crystal  symmetry  system  theory  remark  result
MgCd2HgTe4  Pm  -  BEEF-vdW  -  mh* (harmonic average over directions) 0.137 mₑ; Hill shear modulus 11.96 GPa; polycrystalline Young's modulus (Hill) 31.86 GPa; Hill-averaged Poisson ratio 0.332; polycrystalline longitudinal elastic wave velocity vl 2.968 km/s
TaRb3S4  I-43m  on the lattice of Rb3TaSe4  SCAN  -  mh* (harmonic average over directions) 1.815 mₑ
CdMg2ZnTe4  Pmm2  -  mTASK  -  mh* (harmonic average over directions) 0.407 mₑ
Y2C3N6  C2/m  -  MS1  doubtful  mh* (harmonic average over directions) 1.622 mₑ